Calculations on VW$_{2}$Cr in #123 with r2SCAN yield an unscreened plasma energy of the conduction electrons of 6.19 eV, a lowest bulk plasmon energy of 12.30 eV, a solar absorptivity of the opaque material of 36 %, a visible transmittance T$_{vis}$ at a film thickness of 10 nm of 15 %, a width of the hyperbolic frequency range of 0.00 eV and an average interband ε₂ between 800 and 2500 nm of 43.

With r2SCAN, we obtain for Hf$_{2}$Au$_{3}$ in #129 an unscreened plasma energy of the conduction electrons of 3.24 eV, a smallest principal Drude plasma energy ħω_p of 1.25 eV, a lowest bulk plasmon energy of 11.33 eV, a solar absorptivity of the opaque material of 49 %, a visible transmittance T$_{vis}$ at a film thickness of 10 nm of 23 % and a width of the hyperbolic frequency range of 0.00 eV.

With r2SCAN, we obtain for ZrRhIrSn in #119 an unscreened plasma energy of the conduction electrons of 2.20 eV, a smallest principal Drude plasma energy ħω_p of 1.51 eV, a lowest bulk plasmon energy of 16.40 eV, a solar absorptivity of the opaque material of 47 %, a visible transmittance T$_{vis}$ at a film thickness of 10 nm of 19 % and a width of the hyperbolic frequency range of 0.00 eV.

With r2SCAN, we obtain for Fr$_{2}$Hg$_{2}$F$_{7}$ in #12 an unscreened plasma energy of the conduction electrons of 1.74 eV, a smallest principal Drude plasma energy ħω_p of 0.17 eV, a lowest bulk plasmon energy of 1.86 eV, an interband absorption edge of 0.80 eV, a width of the transparency window above the plasmon of 2.58 eV and a solar absorptivity of the opaque material of 79 %.

Calculations on Sc$_{2}$ZrRu$_{5}$Si$_{2}$ in #127 with r2SCAN yield an unscreened plasma energy of the conduction electrons of 3.55 eV, a smallest principal Drude plasma energy ħω_p of 3.19 eV, a lowest bulk plasmon energy of 20.16 eV, a solar absorptivity of the opaque material of 50 %, a visible transmittance T$_{vis}$ at a film thickness of 10 nm of 21 % and a width of the hyperbolic frequency range of 0.00 eV.

With r2SCAN, we obtain for HfCuSi in #62 an unscreened plasma energy of the conduction electrons of 3.34 eV, a smallest principal Drude plasma energy ħω_p of 2.99 eV, a lowest bulk plasmon energy of 18.65 eV, a solar absorptivity of the opaque material of 49 %, a visible transmittance T$_{vis}$ at a film thickness of 10 nm of 23 % and a width of the hyperbolic frequency range of 0.00 eV.

With r2SCAN, we obtain for Li$_{2}$CdSb in #225 an unscreened plasma energy of the conduction electrons of 6.34 eV, a lowest bulk plasmon energy of 1.37 eV, an interband absorption edge of 1.24 eV, a width of the transparency window above the plasmon of 0.00 eV, a solar absorptivity of the opaque material of 41 % and a visible transmittance T$_{vis}$ at a film thickness of 10 nm of 16 %.

Calculations on MgPdPt$_{2}$ in #123 with r2SCAN yield an unscreened plasma energy of the conduction electrons of 6.32 eV, a smallest principal Drude plasma energy ħω_p of 6.06 eV, a localized surface plasmon resonance quality factor −ε$_{1}$/ε$_{2}$ at 633 nm of 0.49, a solar absorptivity of the opaque material of 30 %, a visible transmittance T$_{vis}$ at a film thickness of 10 nm of 22 % and an average interband ε₂ between 800 and 2500 nm of 36.

Calculations on La$_{3}$Rh$_{2}$AgIn$_{3}$ in #189 with r2SCAN yield an unscreened plasma energy of the conduction electrons of 3.50 eV, a smallest principal Drude plasma energy ħω_p of 2.48 eV, a lowest bulk plasmon energy of 11.88 eV, a localized surface plasmon resonance quality factor −ε$_{1}$/ε$_{2}$ at 633 nm of 0.03, a solar absorptivity of the opaque material of 42 % and a visible transmittance T$_{vis}$ at a film thickness of 10 nm of 24 %.

Calculations on Pd$_{12}$Bi$_{3}$Sb in #123 with r2SCAN yield an unscreened plasma energy of the conduction electrons of 4.20 eV, a smallest principal Drude plasma energy ħω_p of 3.96 eV, a lowest bulk plasmon energy of 13.39 eV, a localized surface plasmon resonance quality factor −ε$_{1}$/ε$_{2}$ at 633 nm of 0.20, a solar absorptivity of the opaque material of 39 % and a visible transmittance T$_{vis}$ at a film thickness of 10 nm of 16 %.

With r2SCAN, we obtain for Pd$_{2}$CuAu$_{3}$ in #65 an unscreened plasma energy of the conduction electrons of 6.23 eV, a smallest principal Drude plasma energy ħω_p of 5.67 eV, a localized surface plasmon resonance quality factor −ε$_{1}$/ε$_{2}$ at 633 nm of 0.55, a solar absorptivity of the opaque material of 33 %, a visible transmittance T$_{vis}$ at a film thickness of 10 nm of 31 % and a width of the hyperbolic frequency range of 0.00 eV.

Calculations on Sr2Rh4GaSb3 in P-4m2 with r2SCAN yield an unscreened plasma energy of the conduction electrons of 3.52 eV, a smallest principal Drude plasma energy ħω_p of 2.88 eV, a lowest bulk plasmon energy of 13.57 eV, a localized surface plasmon resonance quality factor −ε$_{1}$/ε$_{2}$ at 633 nm of 0.27, a solar absorptivity of the opaque material of 41 % and a visible transmittance T$_{vis}$ at a film thickness of 10 nm of 37 %.

With r2SCAN, we obtain for TiMoNi$_{6}$ in #25 an unscreened plasma energy of the conduction electrons of 3.22 eV, a smallest principal Drude plasma energy ħω_p of 2.64 eV, a lowest bulk plasmon energy of 9.91 eV, a solar absorptivity of the opaque material of 37 %, a visible transmittance T$_{vis}$ at a film thickness of 10 nm of 11 % and a width of the hyperbolic frequency range of 0.00 eV.

Calculations on ScNi6B4 in I-42m with r2SCAN yield an unscreened plasma energy of the conduction electrons of 2.52 eV, a smallest principal Drude plasma energy ħω_p of 1.79 eV, a lowest bulk plasmon energy of 19.71 eV, a localized surface plasmon resonance quality factor −ε$_{1}$/ε$_{2}$ at 633 nm of 0.35, a solar absorptivity of the opaque material of 40 % and a visible transmittance T$_{vis}$ at a film thickness of 10 nm of 28 %.

With r2SCAN, we obtain for YHf$_{3}$Zr$_{2}$N$_{6}$ in #12 an unscreened plasma energy of the conduction electrons of 5.18 eV, a smallest principal Drude plasma energy ħω_p of 3.88 eV, a lowest bulk plasmon energy of 3.05 eV, a width of the transparency window above the plasmon of 0.00 eV, a localized surface plasmon resonance quality factor −ε$_{1}$/ε$_{2}$ at 633 nm of 2.7 and a solar absorptivity of the opaque material of 22 %.

With r2SCAN, we obtain for IrZnGa$_{2}$ in #63 an unscreened plasma energy of the conduction electrons of 4.84 eV, a smallest principal Drude plasma energy ħω_p of 3.09 eV, a lowest bulk plasmon energy of 16.62 eV, a solar absorptivity of the opaque material of 47 %, a visible transmittance T$_{vis}$ at a film thickness of 10 nm of 28 % and a width of the hyperbolic frequency range of 0.00 eV.

Calculations on TiCoRhIr in #47 with r2SCAN yield an unscreened plasma energy of the conduction electrons of 4.48 eV, a smallest principal Drude plasma energy ħω_p of 3.08 eV, a lowest bulk plasmon energy of 11.74 eV, a solar absorptivity of the opaque material of 37 %, a visible transmittance T$_{vis}$ at a film thickness of 10 nm of 9 % and a width of the hyperbolic frequency range of 0.00 eV.

Calculations on MgZr$_{6}$In in #200 with r2SCAN yield an unscreened plasma energy of the conduction electrons of 2.78 eV, a lowest bulk plasmon energy of 15.40 eV, a localized surface plasmon resonance quality factor −ε$_{1}$/ε$_{2}$ at 633 nm of 0.47, a solar absorptivity of the opaque material of 33 %, a visible transmittance T$_{vis}$ at a film thickness of 10 nm of 21 % and an average interband ε₂ between 800 and 2500 nm of 60.

With r2SCAN, we obtain for La2AgAu3Zn4 in P-4m2 an unscreened plasma energy of the conduction electrons of 4.65 eV, a smallest principal Drude plasma energy ħω_p of 3.30 eV, a lowest bulk plasmon energy of 10.80 eV, a localized surface plasmon resonance quality factor −ε$_{1}$/ε$_{2}$ at 633 nm of 0.75, a solar absorptivity of the opaque material of 30 % and a visible transmittance T$_{vis}$ at a film thickness of 10 nm of 37 %.

Calculations on Ga3 Mg2 Tc1 in R-3m with r2SCAN yield an unscreened plasma energy of the conduction electrons of 4.11 eV, a smallest principal Drude plasma energy ħω_p of 3.82 eV, a lowest bulk plasmon energy of 15.28 eV, a solar absorptivity of the opaque material of 50 %, a visible transmittance T$_{vis}$ at a film thickness of 10 nm of 27 % and a width of the hyperbolic frequency range of 0.00 eV.

With r2SCAN, we obtain for Ca$_{2}$Ni$_{2}$In in #71 an unscreened plasma energy of the conduction electrons of 4.38 eV, a smallest principal Drude plasma energy ħω_p of 3.62 eV, a lowest bulk plasmon energy of 11.25 eV, a localized surface plasmon resonance quality factor −ε$_{1}$/ε$_{2}$ at 633 nm of 0.31, a solar absorptivity of the opaque material of 39 % and a visible transmittance T$_{vis}$ at a film thickness of 10 nm of 33 %.

Calculations on Ti$_{3}$S in #82 with r2SCAN yield an unscreened plasma energy of the conduction electrons of 1.67 eV, a smallest principal Drude plasma energy ħω_p of 1.45 eV, a lowest bulk plasmon energy of 20.21 eV, a localized surface plasmon resonance quality factor −ε$_{1}$/ε$_{2}$ at 633 nm of 0.02, a solar absorptivity of the opaque material of 41 % and a visible transmittance T$_{vis}$ at a film thickness of 10 nm of 20 %.

With r2SCAN, we obtain for AgTeSe2 in I4mm an unscreened plasma energy of the conduction electrons of 5.95 eV, a smallest principal Drude plasma energy ħω_p of 0.49 eV, a lowest bulk plasmon energy of 16.50 eV, a localized surface plasmon resonance quality factor −ε$_{1}$/ε$_{2}$ at 633 nm of 0.03, a solar absorptivity of the opaque material of 25 % and a visible transmittance T$_{vis}$ at a film thickness of 10 nm of 17 %.

Calculations on PtAsTe$_{4}$ in #12 with r2SCAN+rVV10 yield an unscreened plasma energy of the conduction electrons of 5.78 eV, a smallest principal Drude plasma energy ħω_p of 4.80 eV, a lowest bulk plasmon energy of 18.48 eV, a localized surface plasmon resonance quality factor −ε$_{1}$/ε$_{2}$ at 633 nm of 0.70, a solar absorptivity of the opaque material of 28 % and a visible transmittance T$_{vis}$ at a film thickness of 10 nm of 18 %.